formula  space group  functional  result
NaY2CuGe2  Pmc21  GGA-PBEsol  cell volume 242.0 Å³; number of atoms in the cell 12; volume per atom 20.17 Å³
tetragonal Zn2MgBeTe4  P-42m  GGA-PBEsol  cell volume 221.4 Å³; number of atoms in the cell 8